Computed values

We ran r²SCAN on NbRhSi (Pnma, orthorhombic) (remark: may be too low, without LO-TO splitting) and found that its max. phonon frequency is 417 cm-1.

We ran r²SCAN on the 121Sb Mössbauer spectrum of Ti10Al3Sb3 (P-62m, hexagonal) and found that its Sb Mössbauer isomer shift with respect to InSb is 2.27 mm/s, its Sb Mössbauer quadrupole coupling constant e²qQ is 5.02 mm/s, its Vzz(Sb) is -11.4 ×10²¹ V/m² and its EFG asymmetry parameter η at the Sb site is 0.90.

We ran r²SCAN on T-phase Mg3Mn2Al18 and found that its net magnetic moment μ is 0.17 μB per atom.

We ran r²SCAN on LaCu4Si3 (P4/mmm, tetragonal) and found that its Vzz(La) is 4.09 ×10²¹ V/m², its EFG asymmetry parameter η at the La site is 0.00, its abs(CQ) for La is 20.4 MHz, its max. NQR freq. (La) is 4.36 MHz, its Vzz(Cu) is 1.97 ×10²¹ V/m² and its EFG asymmetry parameter η at the Cu site is 0.72.

When AuIn5Se8 (C2, monoclinic) is calculated with r2SCAN+rVV10, the mean atoms-in-molecules (AIM) basin volume for Au is 27.2 Å3, the mean atoms-in-molecules (AIM) basin volume for In is 21.0 Å3 and the mean atoms-in-molecules (AIM) basin volume for Se is 32.7 Å3.

We ran r2SCAN+rVV10 with HSE06 band edges on BaAg5(10-10) on top of KLaS2(10-14) (remark: this method failed a lab check: a barrier's change between two metals on one substrate) and found that its n-type Schottky barrier height is 1.11 eV and its p-type Schottky barrier height is 2.33 eV.

We ran r²SCAN on La3Rh2PdIn3 (P-62m, hexagonal) and found that its density of states at the Fermi energy is 0.56 per eV per atom.

We ran r²SCAN on CaCu2Al10 (Fmmm, orthorhombic) and found that its Im ε_inter at ħω = 0.5 eV is 167, its Im ε_inter at ħω = 0.75 eV is 103, its Im ε_inter at ħω = 1 eV is 75, its Im ε_inter at ħω = 1.25 eV is 55, its Im ε_inter at ħω = 1.5 eV is 42 and its Im ε_inter at ħω = 2 eV is 28.

We ran r2SCAN+rVV10 on AlAsO3 (R-3) and found that its elastic stiffness constant C11 is 278 GPa, its elastic stiffness constant C12 is 66.7 GPa, its elastic stiffness constant C13 is 12.0 GPa, its elastic stiffness constant C33 is 30.4 GPa, its elastic stiffness constant C44 is 9.2 GPa and its elastic stiffness constant C14 is 1.5 GPa.

When Y2MoO6 (C2/c) is calculated with r²SCAN, the density-of-states mass of conduction electrons is 14 mₑ, the electron effective density of states (Nc) at room temperature is 1.3e+21 per cm³, the energy separation between the two lowest conduction bands is 0.00 eV, the hole effective mass is 2.4 mₑ, the density of states effective mass of holes is 5.7 mₑ and the Nv at room temperature is 3.4e+20 per cm³.

We ran r2SCAN+rVV10 on Si0.94Ge0.06O2 glass (remark: a learned potential made the glass; the cells have voids) and found that its mass density (ρ) is 2.28 g cm⁻³.

We ran HSE06 on Na3MnSc2Se6 (C2/m) and found that its theoretical band gap is 0.15 eV.

We ran r2SCAN shifted to the HSE06 gap on Ca3ZnAl4O10 (Pca2_1, orthorhombic) and found that its static index of refraction (electronic only) is 1.67, its high-frequency dielectric constant ε∞ is 2.80, its refractive index at a wavelength of 589 nm is 1.69, its Δn (long-wavelength limit) is 0.007, its birefringence at a wavelength of 589 nm is 0.007 and its Abbe no. is 54.

When cubic perovskite ThTaN3 is calculated with r²SCAN, the theoretical band gap is 0.40 eV.

We ran r2SCAN+U on Sr4Co3RuO12 (I4_1/a, tetragonal) and found that its volume per atom is 11.8 Å^3/atom.

We ran r2SCAN+rVV10 on C14H28N4O18S2V2 (P-1, triclinic) and found that its density-of-states mass of conduction electrons is 16 mₑ, its electron effective density of states (Nc) at room temperature is 1.7e+21 per cm³, its energy difference from the first conduction band to the next with the same spin is 0.41 eV, its density of states effective mass of holes is 24 mₑ, its Nv at room temperature is 3e+21 per cm³ and its ΔE to next VB (same spin) is 1.56 eV.